First-principles data

Ba2BiSbS5 [Cmc21]; r2SCAN+rVV10; polar well depth upper bound 36.4 meV/atom; non-polar reference's energy above the crystal 36.4 meV/atom
Pnma GaO2H(100) on Immm CsO(010); r2SCAN+rVV10 with HSE06 band edges; valence offset (film less substrate) -4.33 eV; conduction offset (film less substrate) -2.04 eV
Ca2PbNP [P4/mmm]; DFT-PBEsol; volume 21.1 Å³/atom
L12 NbIr3(110)/tetragonal InGaSb2(100) [zincblende (110)] junction; r2SCAN+rVV10; shortest distance across 2.46 Å; interface dipole -0.15 eV
Ba3PtO5 [P4/mbm]; DFT (r2SCAN); resistivity times mean free path along worst axis 60.3 ×10⁻¹⁶ Ω m²; spin polarisation of current -100 %
PtFe2Ti [P4/mmm]; DFT (r2SCAN); mean interband ε2 from 800 to 2500 nm 27
Pt3W [Pm-3m]; HISS; lowest optical phonon at the zone centre (negative if imaginary) 99.91 cm⁻¹
ordered Sn0.5Ge0.5S [P21/m], temperature: 600, bands: hse06, carriers: electrons, doping: 19; r2SCAN's bands fitted to HSE06's (with spin-orbit coupling); band gap of the bands used, in HSE06 with spin-orbit coupling 1.13 eV
LiScIn2Cl6 [Fm-3m]; r2SCAN+rVV10; mean Bader charge (Li) 0.91 e; mean Bader charge (Sc) 2.01 e; mean Bader charge (In) 0.85 e; mean Bader charge (Cl) -0.77 e
C10H14F3NO3S [P21]; r2SCAN with spin–orbit coupling; valence spin splitting 0.00 meV; conduction spin splitting 0.00 meV
Rb3SbTe3 [R3m]; DFT (r2SCAN); volume 43.9 Å³/atom
PdN2O6 [P21/c], F_O center, crystallographic site 4e, x/a = 0.03, y/b = 0.19, z/c = 0.21; DD-RSH-CAM (remark: further charges may be stable); transition level above valence band (0/-1) 3.31 eV; transition level below conduction band (0/-1) 2.69 eV